formula & symmetry & functional & formation energy [eV atom⁻¹] & experimental value \\
\hline
rock-salt lead monoselenide & Fm3̄m & vdW-DF3-opt2 & -0.56 & formation enthalpy -99.6 kJ/mol, or -0.516 eV/atom \\
Al1 Au1 Nb2 & I4/mmm & r²SCAN & -0.36 & - \\
Sc6 Se5 Te1 & C2/m & r²SCAN & -1.71 & - \\
Be2 Cd1 Se3 & Fdd2 & r²SCAN & -0.83 & - \\